Al2CS (P-4m2, #115), iron-for-aluminum substitution by r²SCAN with HSE06 band edges => unpaired electrons (charge +2) 3, unpaired electrons (charge 0) 5
PdSeO3 (C2/m, #12), native palladium interstitial by r²SCAN+rVV10 with HSE06 band edges => unpaired electrons (charge +2) 0.00, unpaired electrons (charge +1) 1, unpaired electrons (charge 0) 0.00
Mg5Se4S (Immm), interstitial Mg by r²SCAN with HSE06 band edges (remark: further charges may be stable) => unpaired electrons (charge +2) 0.00, unpaired electrons (charge +1) 1
NaErO2 (C2/c, #15), chlorine-for-oxygen substitution, site 8f at 0.21 0.44 0.21 by r²SCAN with HSE06 band edges (remark: further charges may be stable) => unpaired electrons (charge +1) 0.00, unpaired electrons (charge 0) 1